{"compound": "EuIr3B2", "space_group": "P6/mmm", "method": "DFT (PBEsol)", "net magnetic moment [μB per formula unit]": 6.69}
{"compound": "N6NaNb6S6Zr3", "space_group": "P-31m, No. 162", "method": "DFT (PBEsol)", "net magnetic moment [μB per formula unit]": 0.00}
{"compound": "NiAuB", "space_group": "Pmmn", "method": "DFT (r2SCAN)", "net magnetic moment [μB per formula unit]": 0.00}
{"compound": "Si2(CN2)N2", "space_group": "Aea2", "method": "HSEsol", "net magnetic moment [μB per formula unit]": 0.00}
{"compound": "germanium diarsenide (GeAs2)", "space_group": "Pbam, No. 55", "method": "vdW-DF-cx", "net magnetic moment [μB per formula unit]": 0.00}
{"compound": "Sr2Nb2O7", "space_group": "Cmcm", "method": "DFT (r2SCAN)", "net magnetic moment [μB per formula unit]": 0.00}
{"compound": "GdRh5Tl4", "space_group": "P4/m, No. 83", "method": "DFT (r2SCAN)", "net magnetic moment [μB per formula unit]": 7.05}
{"compound": "tetragonal cesium superoxide", "space_group": "I4/mmm, No. 139", "method": "vdW-DF-cx", "net magnetic moment [μB per formula unit]": 1.00}